crystal  symmetry  system  functional  formation energy at the VBM for charge state +1 [eV]  formation energy at the VBM for charge state -1 [eV]
Mg2GeO4  Imma  interstitial H, in the growth that favours it most  r²SCAN with HSE06 band edges  -1.73  7.11